Computed values

According to r2SCAN+rVV10, CsRb2TlSe2 (P21/m) has a magnetic moment of 0.00 μB/formula unit.

According to DFT-LDA, FeNi2Au (R-3m) (remark: another spin order may be lower) has a magnetic moment of 4.03 μB/formula unit.

According to r2SCAN+rVV10, KCr2F7 (Cmmm) (remark: not the ground state) has a magnetic moment of 6.0 μB/formula unit.

At the r2SCAN+rVV10 level, CsSmCdSe3 (Cmcm) (remark: 4f moments left out) shows a magnetic moment of 0.00 μB/formula unit.

At the r2SCAN meta-GGA level, SrMg2Ag3 (P6/mmm) shows a magnetic moment of 0.00 μB/formula unit.

At the r2SCAN+U+rVV10 level, CsCrBrCl2 (I4/mcm) shows a magnetic moment of 4.0 μB/formula unit.

At the r2SCAN+rVV10 level, K2Ga2Te3 (C2/m) shows a magnetic moment of 0.00 μB/formula unit.

At the r2SCAN+rVV10 level, RbCaBr3 (rubidium calcium bromide) (Pnma) shows a magnetic moment of 0.00 μB/formula unit.

At the r2SCAN+rVV10 level, NaEuGaF6 (P3) (remark: the magnetic order is undecided) shows a magnetic moment of 7.00 μB/formula unit.

According to r2SCAN meta-GGA, Zr2TaC2 (C2/c) has a magnetic moment of 0.00 μB/formula unit.

At the r2SCAN meta-GGA level, K2Cu2TiS4 (P42/mcm) shows a magnetic moment of 0.00 μB/formula unit.

At the HSE06 hybrid DFT level, Ti3Ge2O10 (Cmm2) shows a magnetic moment of 0.00 μB/formula unit.

At the r2SCAN+U level, LiU3O8 (Amm2) shows a magnetic moment of 0.00 μB/formula unit.

At the r2SCAN meta-GGA level, Y2Co17 (P63/mmc) shows a magnetic moment of 28.41 μB/formula unit.

According to r2SCAN meta-GGA, GdCuZn2Cr8S16 (R3m) has a magnetic moment of 0.00 μB/formula unit.

At the r2SCAN meta-GGA level, VRh2Cu (Pmmn) shows a magnetic moment of 0.00 μB/formula unit.